We ran rev-vdW-DF2 on Pt$_3$HfS$_3$Se$_5$ in Pm, No. 6 and found that its unit cell volume is 259.5 Å³ and its number of formula units Z is 1.

When wurtzite CdSe is calculated with LDA, the unit cell volume is 109.4 Å³ and the number of formula units Z is 2.

When WCuAl2 in Cmmm is calculated with r²SCAN, the unit cell volume is 114.9 Å³ and the number of atoms in the cell is 8.

When SiC in P$\bar{3}$m1, No. 164 is calculated with HSE, the unit cell volume (12 atoms) is 125.9 Å³ and the volume per atom is 10.49 Å³.

We ran GGA-PBEsol on Al$_2$BaO$_4$ in Cm, No. 8 and found that its unit cell volume (14 atoms) is 219.7 Å³ and its volume per atom is 15.69 Å³.

When SnGaNi$_6$ in P4/mmm, No. 123 is calculated with r²SCAN, the unit cell volume (Z = 1) is 94.64 Å³ and the volume per atom is 11.83 Å³.

When Zr12CdTlC6Te4 in P-6 is calculated with r²SCAN, the unit cell volume (24 atoms) is 438.7 Å³.

We ran HSEsol on Li$_6$TeS$_2$ in I4/mmm, No. 139 and found that its unit cell volume (18 atoms) is 310.0 Å³.

When VSi in P2$_1$3, No. 198 is calculated with SCAN, the unit cell volume is 104.1 Å³, the number of formula units Z is 4 and the volume per atom is 13.01 Å³.

We ran MACE-MPA-0 (machine-learned potential) on NbZrHf$_2$O$_8$ in Cmmm, No. 65 and found that its unit cell volume (24 atoms) is 307.2 Å³.

We ran GGA-PBEsol on Mo$_{14}$NbTi in Cmmm, No. 65 and found that its unit cell volume (32 atoms) is 494.5 Å³.

We ran GGA-PBEsol on AuNaHPS$_4$ in P1, No. 1 and found that its unit cell volume is 181.7 Å³ and its number of formula units Z is 1.

When BiCu$_3$S$_4$ in I$\bar{4}$2m, No. 121 is calculated with PET-MAD-S 1.6 (machine-learned potential), the unit cell volume (16 atoms) is 323.8 Å³.

We ran r²SCAN+rVV10 on CuI in Cmcm, No. 63 and found that its unit cell volume (8 atoms) is 227.8 Å³.

We ran BEEF-vdW on RhIrTiMg in F$\bar{4}$3m, No. 216 and found that its unit cell volume (Z = 4) is 239.5 Å³ and its volume per atom is 14.97 Å³.

We ran HISS on V2CrMo intermetallic in P4/mmm, tetragonal and found that its unit cell volume (Z = 1) is 51.81 Å³.